Simulation summary

Calculations on Fr₂NaAlSb₂ (space group Ibam) with r2SCAN+rVV10 yield an EFG tensor eigenvalue Vzz for Fr of -8.63 ×10²¹ V/m², a francium electric field gradient (EFG) asymmetry parameter of 0.06, an EFG tensor eigenvalue Vzz for Na of 0.98 ×10²¹ V/m², a sodium electric field gradient (EFG) asymmetry parameter of 0.16, an unsigned quadrupole coupling constant (QCC) of Na of 2.46 MHz and a max. NQR freq. (Na) of 1.23 MHz.
Calculations on Zr₂Ru₅GeB₂ (space group P4/mbm) with r²SCAN yield an EFG tensor eigenvalue Vzz for Zr of -6.24 ×10²¹ V/m², a zirconium electric field gradient (EFG) asymmetry parameter of 0.47, an unsigned quadrupole coupling constant (QCC) of Zr of 26.6 MHz, a max. NQR freq. (Zr) of 7.67 MHz, an EFG tensor eigenvalue Vzz for Ge of 7.14 ×10²¹ V/m² and a germanium electric field gradient (EFG) asymmetry parameter of 0.00.
With r²SCAN, we obtain for strontium hexahydroxozincate (space group P2₁/c) an EFG tensor eigenvalue Vzz for Sr of -2.74 ×10²¹ V/m², a strontium electric field gradient (EFG) asymmetry parameter of 0.77, an unsigned quadrupole coupling constant (QCC) of Sr of 20.2 MHz, a max. NQR freq. (Sr) of 3.20 MHz, an EFG tensor eigenvalue Vzz for Zn of 8.25 ×10²¹ V/m² and a zinc electric field gradient (EFG) asymmetry parameter of 0.36.
Calculations on Ti₄Ru₃Rh (space group Pmmm) with r²SCAN yield an EFG tensor eigenvalue Vzz for Rh of 1.70 ×10²¹ V/m² and a rhodium electric field gradient (EFG) asymmetry parameter of 0.53.
With r²SCAN, we obtain for Cu₂InSeS₂ (space group Cc) an EFG tensor eigenvalue Vzz for In of -3.66 ×10²¹ V/m², an indium electric field gradient (EFG) asymmetry parameter of 1, an unsigned quadrupole coupling constant (QCC) of In of 68.3 MHz, a max. NQR freq. (In) of 10.4 MHz, an EFG tensor eigenvalue Vzz for Se of 11.0 ×10²¹ V/m² and a selenium electric field gradient (EFG) asymmetry parameter of 0.22.
With r2SCAN+U, we obtain for Cs₂UOI₅ (space group I4mm) an EFG tensor eigenvalue Vzz for Cs of 1.24 ×10²¹ V/m², a cesium electric field gradient (EFG) asymmetry parameter of 0.24, an unsigned quadrupole coupling constant (QCC) of Cs of 0.103 MHz, a max. NQR freq. (Cs) of 0.022 MHz, an EFG tensor eigenvalue Vzz for O of -0.44 ×10²¹ V/m² and an oxygen electric field gradient (EFG) asymmetry parameter of 0.00.
Calculations on MgPd₆As₂ (space group C2/m) with r²SCAN yield an EFG tensor eigenvalue Vzz for Mg of 1.84 ×10²¹ V/m², a magnesium electric field gradient (EFG) asymmetry parameter of 0.99, an unsigned quadrupole coupling constant (QCC) of Mg of 8.83 MHz, a max. NQR freq. (Mg) of 2.34 MHz, an EFG tensor eigenvalue Vzz for As of -5.51 ×10²¹ V/m² and an arsenic electric field gradient (EFG) asymmetry parameter of 0.90.
With r2SCAN+rVV10, we obtain for KFe(CO)₃(CN)₃ (space group R3̄) an EFG tensor eigenvalue Vzz for K of -1.31 ×10²¹ V/m², a potassium electric field gradient (EFG) asymmetry parameter of 0.00, an unsigned quadrupole coupling constant (QCC) of K of 1.91 MHz, a max. NQR freq. (K) of 0.954 MHz, an EFG tensor eigenvalue Vzz for Fe of -0.79 ×10²¹ V/m² and an iron electric field gradient (EFG) asymmetry parameter of 0.00.
With r²SCAN, we obtain for Mg6In5Sn (space group Immm) an EFG tensor eigenvalue Vzz for Sn of -7.95 ×10²¹ V/m² and a tin electric field gradient (EFG) asymmetry parameter of 0.03.
With r²SCAN, we obtain for CaSc2Au2 (space group P4/mbm) an EFG tensor eigenvalue Vzz for Ca of 6.16 ×10²¹ V/m², a calcium electric field gradient (EFG) asymmetry parameter of 0.00, an unsigned quadrupole coupling constant (QCC) of Ca of 6.08 MHz, a max. NQR freq. (Ca) of 1.30 MHz, an EFG tensor eigenvalue Vzz for Sc of 2.49 ×10²¹ V/m² and a scandium electric field gradient (EFG) asymmetry parameter of 0.11.
With r²SCAN, we obtain for K₂Ac₂RhO₇ (space group R3̄c) an EFG tensor eigenvalue Vzz for K of -3.96 ×10²¹ V/m², a potassium electric field gradient (EFG) asymmetry parameter of 0.01, an unsigned quadrupole coupling constant (QCC) of K of 5.77 MHz, a max. NQR freq. (K) of 2.89 MHz, an EFG tensor eigenvalue Vzz for Rh of -1.10 ×10²¹ V/m² and a rhodium electric field gradient (EFG) asymmetry parameter of 0.16.
With r2SCAN+rVV10, we obtain for Fr₂Cu₂HfSe₄ (space group C222) an EFG tensor eigenvalue Vzz for Fr of -14.9 ×10²¹ V/m², a francium electric field gradient (EFG) asymmetry parameter of 0.02, an EFG tensor eigenvalue Vzz for Hf of 9.90 ×10²¹ V/m², a hafnium electric field gradient (EFG) asymmetry parameter of 0.05, an unsigned quadrupole coupling constant (QCC) of Hf of 807 MHz and a max. NQR freq. (Hf) of 173 MHz.
With r²SCAN, we obtain for SrPdO₃ (space group Pnma) an EFG tensor eigenvalue Vzz for Sr of -4.54 ×10²¹ V/m², a strontium electric field gradient (EFG) asymmetry parameter of 0.99, an unsigned quadrupole coupling constant (QCC) of Sr of 33.5 MHz and a max. NQR freq. (Sr) of 5.11 MHz.
With r²SCAN, we obtain for Cr₂CoNi (space group Pmmm) an EFG tensor eigenvalue Vzz for Cr of -1.40 ×10²¹ V/m², a chromium electric field gradient (EFG) asymmetry parameter of 0.08, an unsigned quadrupole coupling constant (QCC) of Cr of 5.07 MHz, a max. NQR freq. (Cr) of 2.54 MHz, an EFG tensor eigenvalue Vzz for Co of 1.46 ×10²¹ V/m² and a cobalt electric field gradient (EFG) asymmetry parameter of 0.24.
With r2SCAN+rVV10, we obtain for GaTe (space group C2/m) an EFG tensor eigenvalue Vzz for Ga of -8.04 ×10²¹ V/m², a gallium electric field gradient (EFG) asymmetry parameter of 0.13, an unsigned quadrupole coupling constant (QCC) of Ga of 33.2 MHz, a max. NQR freq. (Ga) of 16.7 MHz, an EFG tensor eigenvalue Vzz for Te of -9.66 ×10²¹ V/m² and a tellurium electric field gradient (EFG) asymmetry parameter of 0.62.
With r2SCAN+rVV10, we obtain for Al2RhBr8 (space group C2/m) an EFG tensor eigenvalue Vzz for Al of 1.71 ×10²¹ V/m², an aluminum electric field gradient (EFG) asymmetry parameter of 0.71, an unsigned quadrupole coupling constant (QCC) of Al of 6.05 MHz, a max. NQR freq. (Al) of 1.68 MHz, an EFG tensor eigenvalue Vzz for Rh of -8.99 ×10²¹ V/m² and a rhodium electric field gradient (EFG) asymmetry parameter of 0.12.
Calculations on Sr₂InBiN (space group P4/mmm) with r2SCAN+rVV10 yield an EFG tensor eigenvalue Vzz for N of 9.45 ×10²¹ V/m², a nitrogen electric field gradient (EFG) asymmetry parameter of 0.00, an unsigned quadrupole coupling constant (QCC) of N of 4.67 MHz and a max. NQR freq. (N) of 3.50 MHz.
Calculations on LaZrCu (space group Cmcm) with r²SCAN yield an EFG tensor eigenvalue Vzz for La of 8.20 ×10²¹ V/m², a lanthanum electric field gradient (EFG) asymmetry parameter of 0.20, an unsigned quadrupole coupling constant (QCC) of La of 40.8 MHz, a max. NQR freq. (La) of 8.72 MHz, an EFG tensor eigenvalue Vzz for Zr of 5.46 ×10²¹ V/m² and a zirconium electric field gradient (EFG) asymmetry parameter of 0.79.
Calculations on K₂Mo₃As₄O₂₀ (space group C2/c) with r²SCAN yield an EFG tensor eigenvalue Vzz for K of 2.01 ×10²¹ V/m², a potassium electric field gradient (EFG) asymmetry parameter of 0.22, an unsigned quadrupole coupling constant (QCC) of K of 2.93 MHz and a max. NQR freq. (K) of 1.48 MHz.
With r²SCAN, we obtain for Ta4FeGe (space group P4/mcc) an EFG tensor eigenvalue Vzz for Ge of 10.6 ×10²¹ V/m², a germanium electric field gradient (EFG) asymmetry parameter of 0.01, an unsigned quadrupole coupling constant (QCC) of Ge of 50.2 MHz and a max. NQR freq. (Ge) of 8.37 MHz.
Calculations on strontium yttrium ruthenate (space group Fm3̄m) with r²SCAN yield an EFG tensor eigenvalue Vzz for Sr of 0.053 ×10²¹ V/m², a strontium electric field gradient (EFG) asymmetry parameter of 0.00, an unsigned quadrupole coupling constant (QCC) of Sr of 0.392 MHz, a max. NQR freq. (Sr) of 0.065 MHz, an EFG tensor eigenvalue Vzz for Y of -0.177 ×10²¹ V/m² and an yttrium electric field gradient (EFG) asymmetry parameter of 0.00.
With r²SCAN, we obtain for RbMnO4 (space group Pnma) an EFG tensor eigenvalue Vzz for Rb of 2.44 ×10²¹ V/m², a rubidium electric field gradient (EFG) asymmetry parameter of 0.85, an unsigned quadrupole coupling constant (QCC) of Rb of 7.89 MHz, a max. NQR freq. (Rb) of 4.40 MHz, an EFG tensor eigenvalue Vzz for Mn of -0.55 ×10²¹ V/m² and a manganese electric field gradient (EFG) asymmetry parameter of 0.25.
Calculations on C₁₆H₁₅N₃OS (space group P1̄) with r2SCAN+rVV10 yield an EFG tensor eigenvalue Vzz for O of 17.9 ×10²¹ V/m², an oxygen electric field gradient (EFG) asymmetry parameter of 0.79, an unsigned quadrupole coupling constant (QCC) of O of 11.1 MHz, a max. NQR freq. (O) of 3.04 MHz, an EFG tensor eigenvalue Vzz for S of 22.2 ×10²¹ V/m² and a sulfur electric field gradient (EFG) asymmetry parameter of 0.40.
With r2SCAN+U, we obtain for BaAgCoF₆ (space group P1) an EFG tensor eigenvalue Vzz for Ag of -1.35 ×10²¹ V/m², a silver electric field gradient (EFG) asymmetry parameter of 0.79, an EFG tensor eigenvalue Vzz for Ba of 1.69 ×10²¹ V/m², a barium electric field gradient (EFG) asymmetry parameter of 0.82, an unsigned quadrupole coupling constant (QCC) of Ba of 9.63 MHz and a max. NQR freq. (Ba) of 5.33 MHz.
Calculations on Y2Pd2In3 (space group C2/m) with r²SCAN yield an EFG tensor eigenvalue Vzz for Y of 3.20 ×10²¹ V/m², an yttrium electric field gradient (EFG) asymmetry parameter of 0.84, an EFG tensor eigenvalue Vzz for Pd of -4.13 ×10²¹ V/m², a palladium electric field gradient (EFG) asymmetry parameter of 0.95, an unsigned quadrupole coupling constant (QCC) of Pd of 65.9 MHz and a max. NQR freq. (Pd) of 17.6 MHz.
Calculations on Au₃In₂Ga (space group C2/c) with r²SCAN yield an EFG tensor eigenvalue Vzz for Ga of 4.89 ×10²¹ V/m², a gallium electric field gradient (EFG) asymmetry parameter of 0.87, an unsigned quadrupole coupling constant (QCC) of Ga of 20.2 MHz and a max. NQR freq. (Ga) of 11.3 MHz.
With r²SCAN, we obtain for Zr3NiCuAuAl3 (space group P-6) an EFG tensor eigenvalue Vzz for Zr of -6.67 ×10²¹ V/m², a zirconium electric field gradient (EFG) asymmetry parameter of 0.74, an unsigned quadrupole coupling constant (QCC) of Zr of 28.4 MHz, a max. NQR freq. (Zr) of 7.85 MHz, an EFG tensor eigenvalue Vzz for Ni of -2.54 ×10²¹ V/m² and a nickel electric field gradient (EFG) asymmetry parameter of 0.00.
With r²SCAN, we obtain for Ba₄Pt₃Ag (space group Pmm2) an EFG tensor eigenvalue Vzz for Ag of 9.06 ×10²¹ V/m² and a silver electric field gradient (EFG) asymmetry parameter of 0.61.
Calculations on BaSrCaBr₆ (space group P3̄1c) with r2SCAN+rVV10 yield an EFG tensor eigenvalue Vzz for Ba of 2.00 ×10²¹ V/m², a barium electric field gradient (EFG) asymmetry parameter of 0.00, an unsigned quadrupole coupling constant (QCC) of Ba of 11.4 MHz, a max. NQR freq. (Ba) of 5.71 MHz, an EFG tensor eigenvalue Vzz for Sr of 1.18 ×10²¹ V/m² and a strontium electric field gradient (EFG) asymmetry parameter of 0.00.
With r2SCAN+U, we obtain for weberite Na₂NiFeF₇ an EFG tensor eigenvalue Vzz for Ni of -2.71 ×10²¹ V/m², a nickel electric field gradient (EFG) asymmetry parameter of 0.05, an unsigned quadrupole coupling constant (QCC) of Ni of 10.6 MHz, a max. NQR freq. (Ni) of 5.31 MHz, an EFG tensor eigenvalue Vzz for Fe of 3.18 ×10²¹ V/m² and an iron electric field gradient (EFG) asymmetry parameter of 0.33.
Calculations on Ca₂RhPt₃Al₄ (space group P4̄m2) with r²SCAN yield an EFG tensor eigenvalue Vzz for Ca of 0.82 ×10²¹ V/m², a calcium electric field gradient (EFG) asymmetry parameter of 0.08, an unsigned quadrupole coupling constant (QCC) of Ca of 0.805 MHz, a max. NQR freq. (Ca) of 0.172 MHz, an EFG tensor eigenvalue Vzz for Rh of 5.86 ×10²¹ V/m² and a rhodium electric field gradient (EFG) asymmetry parameter of 0.00.
With r2SCAN+rVV10, we obtain for FrAuCl4 (space group C2/c) an EFG tensor eigenvalue Vzz for Fr of 7.93 ×10²¹ V/m² and a francium electric field gradient (EFG) asymmetry parameter of 0.22.